DFT results

crystal	symmetry	case	method	remark	result
Tl2CeCu2Se4	C2/m	-	r²SCAN	-	formation energy -0.91 eV/atom
Ni3(PO4)2	P2_1/c	-	r2SCAN+U	-	net magnetic moment 0.00 μB/atom
In3SeS3	I-43m	(210) surface	r²SCAN	-	work function 4.58 eV
Ba2CaZn3F12	R-3m	-	r2SCAN shifted to the HSE06 gap	-	refractive index at 589 nm (across c) 1.51; refractive index at 589 nm (along c) 1.52
La5ScZn6	Immm	-	r²SCAN	-	electrons per atom (filled shells, Zn 3d) 9.9; band centre from the Fermi level (filled shells, Zn 3d) -7.16 eV
Ag3Sn5P6	I-43m	119Sn Mössbauer spectroscopy	r²SCAN	-	mean isomer shift against CaSnO3 or SnO2 2.03 mm/s
Rb2TeSe2	Cmc21	electrons	r2SCAN + spin-orbit coupling	The undoped crystal's own electrons and holes change the coefficient by 10 μV/K or more up to 10¹⁸ per cm³ at 900 K, and the second set's often at heavier doping and lower temperature too. Those values hang on the gap, and on giving electrons and holes the same relaxation time. r2SCAN usually makes a gap too narrow. HSE06 gives these bands a gap of 1.41 eV	Seebeck coefficient at 600 K (doping 1e+18 per cm³) -589 μV/K; Seebeck coefficient at 600 K (doping 1e+19 per cm³) -391 μV/K; Seebeck coefficient at 600 K (doping 1e+20 per cm³) -196 μV/K; Seebeck coefficient at 600 K (doping 1e+21 per cm³) -53 μV/K
3R-WS2	R3m	holes	HSE06 + spin-orbit coupling	-	Seebeck coefficient at 600 K (doping 1e+18 per cm³) 522 μV/K; Seebeck coefficient at 600 K (doping 1e+19 per cm³) 326 μV/K; Seebeck coefficient at 600 K (doping 1e+20 per cm³) 146 μV/K; Seebeck coefficient at 600 K (doping 1e+21 per cm³) 63 μV/K
Na2Sr2US6	C2/m	-	r2SCAN+rVV10 shifted to the HSE06 gap	-	refractive index at long wavelengths 2.22; electronic permittivity 4.94; refractive index at 589 nm 2.41; birefringence at long wavelengths 0.096; birefringence at 589 nm 0.137; onset of direct absorption at 1 per μm 2.74 eV
Sb2S0.75Se2.25	Pnma	randomly substituted solid solution	HSE	-	gaps to the conduction edge at other points (zone-boundary point k = (0.5, 0, 0)) 1.75 eV; gaps to the conduction edge at other points (near k = (0.04, 0.28, 0.01)) 1.85 eV
Pd5GaP	P4/mmm	-	r²SCAN	-	net magnetic moment 0.00 μB/atom
Co2PdBr6	C2/c	-	r2SCAN+U+rVV10	-	nearest neighbours (Co–Br) 2.42 Å; nearest neighbours (Pd–Br) 2.46 Å
MgGe4S2	R-3m	-	HSE06+D3	-	formation energy -0.57 eV/atom
Ba4FeIr2O10	Cmc21	-	r2SCAN+U	-	states at the Fermi level 0.23 per eV per atom
Ni3Cu	Pm-3m	at 600 K	r²SCAN	-	median free path (heat carriers) 5.9 nm; median speed (heat carriers) 2.8 km/s; median lifetime (heat carriers) 2.1 ps
LuFeC2	Amm2	-	r²SCAN	-	field gradient Vzz (C) 2.07 ×10²¹ V/m²; field gradient's asymmetry (C) 0.78